InGaScAl<sub>3</sub>N<sub>6</sub> (Cm, no. 8) was studied in PET-OMat-S (machine-learned potential), where its unit cell volume (Z = 2) equals 293.7 Å³ and its volume per atom equals 12.24 Å³.

Within GGA-PBEsol, Mg<sub>2</sub>CuIn (Cmmm, no. 65) is found to have a unit cell volume of 149.8 Å³ and a number of formula units Z of 2.